Computed values

DFT (r2SCAN) gives CaRh2Ge2 (I4/mmm) a G of 63 GPa and an elastic modulus of 160 GPa.
DFT-PBE predicts that ErRh2Si (Cmcm) (spin-unpolarized) has a G of 47 GPa and an elastic modulus of 129 GPa.
DFT (r2SCAN) predicts that HfAsTe (Immm) has a G of 50.4 GPa and an elastic modulus of 122 GPa.
r²SCAN+rVV10 gives B1 BaTe a G of 19 GPa and an elastic modulus of 47 GPa.
DFT (r2SCAN) predicts that Mn2PdAu2 (I4/mmm) has a G of 31 GPa and an elastic modulus of 85 GPa.
DFT (r2SCAN) gives ZrO2 (Pca21) a G of 107 GPa and an elastic modulus of 273 GPa. Experiment gives ZrO2 (phase not stated) a shear modulus of 95 GPa (ceramic, 298 K, dense, CaO-stabilised) and a Young's modulus of 200 GPa.
r²SCAN+rVV10 predicts that AsF5 (I4/m) has a G of 21 GPa and an elastic modulus of 51 GPa.
DFT (r2SCAN) gives NaSrCu2P2 (P63/mmc) a G of 32 GPa and an elastic modulus of 82 GPa.
r²SCAN+rVV10 predicts that HgB2O3F2 (Cm) has a G of 37.2 GPa and an elastic modulus of 90.6 GPa.
DFT (r2SCAN) predicts that YbPdAs (P63/mmc) has a G of 33.5 GPa and an elastic modulus of 89.4 GPa.
DFT (r2SCAN) predicts that HfNiB4 (Cmmm) has a G of 155 GPa and an elastic modulus of 387 GPa.
DFT (r2SCAN) gives HfNbGaC (R3m) a G of 91 GPa and an elastic modulus of 231 GPa.